Calculated properties

Fe$_{3}$Y$_{2}$Si$_{5}$ [Ibam] by DFT-r2SCAN => electric field gradient (EFG) V$_{zz}$ at yttrium nuclei 4.61 ×10²¹ V/m², quadrupole asymmetry parameter for yttrium 0.18